DFT results

According to r2SCAN, Ga₁₁TlAs₁₂ in P3m1 has a net moment per formula unit of 0.00 μB. At the HSE06 level, CdMg₃Se₄ in P-43m shows a net moment per formula unit of 0.00 μB. At the HSE06 level, Ti₈Ga₇CuO₂₈ in P1 shows a net moment per formula unit of 0.00 μB. At the r2SCAN level, FeTc₃Sc₂ in P6₃/mmc shows a net moment per formula unit of 0.00 μB. At the r2SCAN level, ScO in Pmmn shows a net moment per formula unit of 0.00 μB. According to HSE06, Au₂Ti in I4/mmm (remark: in its own antiferromagnetic order) has a net moment per formula unit of 0.00 μB. According to LDA, PtVTe₄ in P2/m (remark: other calculations of this phase find no net moment) has a net moment per formula unit of 1.55 μB. According to LDA (VWN), CuFe₄Ta₅ in P4/mmm (remark: another spin order may be lower) has a net moment per formula unit of 3.25 μB. At the r2SCAN level, Nb₁₁CrN₆ in Cm (remark: the magnetic order is undecided) shows a net moment per formula unit of 0.00 μB. At the r2SCAN level, SrPtSi in P213 shows a net moment per formula unit of 0.00 μB. According to r2SCAN, U2Al in C2/m has a net moment per formula unit of 0.00 μB. According to r2SCAN, VTi₂Ge in P4/mmm has a net moment per formula unit of 0.00 μB. According to r2SCAN, Sc2Hf in C2/m (remark: the magnetic order is undecided) has a net moment per formula unit of 0.60 μB. According to r2SCAN, WEu₃O₆Cl₃ in P6₃/m has a net moment per formula unit of 0.00 μB. According to r2SCAN, BaBiO(BO3) in Pnma has a net moment per formula unit of 0.00 μB. According to r2SCAN, Ba6WO6(O2)3 in R-3 has a net moment per formula unit of 0.00 μB. According to r2SCAN, Al₄Ca in I4/mmm has a net moment per formula unit of 0.00 μB. At the r2SCAN+rVV10 level, FeCoSe₃ in C2/c (remark: the magnetic order is undecided) shows a net moment per formula unit of 1.03 μB. At the HSE06 level, tungsten dinitride (WN₂) in P6₃/mmc shows a net moment per formula unit of 0.00 μB. At the HSE06 level, CuGdScO₄ in Cmcm (remark: another spin order may be lower) shows a net moment per formula unit of 7.0 μB. At the r2SCAN level, Li2In3 in R-3m shows a net moment per formula unit of 0.00 μB. At the r2SCAN+rVV10 level, manganese trifluoride (MnF₃) in Pm-3m shows a net moment per formula unit of 4.0 μB. At the r2SCAN level, Ag₂CuPd₈ in C2/m shows a net moment per formula unit of 1.32 μB. At the OFR2 level, PtTi₃ in Pm-3n shows a net moment per formula unit of 0.00 μB.